When Ir8Ag (space group I4/mmm) is calculated with DFT-PBEsol, the cell volume (Z = 2) is 258.1 Å³.

When HgCr2S4 (space group Fd-3m) is calculated with revPBE, the cell volume V (Z = 8) is 1131 Å³.

When La4Rh2In5 (space group P2/m) is calculated with DFT-r2SCAN, the volume of the conventional unit cell (Z = 1) is 299.0 Å³.

When Sr2CoTeO6 (space group P21/c) is calculated with r2SCAN+U, the unit cell volume (Z = 2) is 252.6 Å³.

We ran PET-OMat-S (machine-learned potential) on CdZnO2 (space group P3m1) and found that its volume of the unit cell is 58.50 Å³, its number of formula units Z is 1 and its volume per atom is 14.62 Å³.

When Cd2Br3I (space group P-6m2) is calculated with DFT-PBE, the unit cell volume is 227.5 Å³, the number of formula units Z is 1 and the volume per atom is 37.92 Å³.

We ran DFT-r2SCAN on HfTi2O6 (space group C2) and found that its unit cell volume is 227.4 Å³ and its number of formula units Z is 2.

When LaAgSn (space group F-43m) is calculated with DFT-PBEsol, the unit cell volume is 326.6 Å³ and the number of formula units Z is 4.

When Mg8Cd4Zn4OS15 (space group Cm) is calculated with r2SCANh, the volume of the conventional unit cell (64 atoms) is 1384 Å³.

When EuPd3In3 (space group Pmmn) is calculated with PBE+U, the volume of the conventional unit cell is 311.2 Å³, the number of atoms in the cell is 14 and the volume per atom is 22.23 Å³.

We ran DFT-r2SCAN on Os2Pd2Be3 (space group I4/mmm) and found that its conventional cell volume (14 atoms) is 160.6 Å³.

When MgSc2CSb (space group P4/mmm) is calculated with BEEF-vdW, the conventional cell volume (Z = 1) is 91.17 Å³.

We ran DFT-PBEsol on NaCl-type ScAs and found that its conventional cell volume (8 atoms) is 158.4 Å³.

When cubic CsPbF3 (space group Pm-3m) is calculated with DFT (LDA), the conventional cell volume (5 atoms) is 104.1 Å³.

When Mo2InGaO8 (space group Imm2) is calculated with DFT-PBEsol, the unit-cell volume is 270.3 Å³ and the number of formula units Z is 2.

When Y5Sc3As8 (space group R-3m) is calculated with N12-SX, the cell volume (hexagonal axes, 48 atoms) is 1089 Å³ and the volume per atom is 22.68 Å³.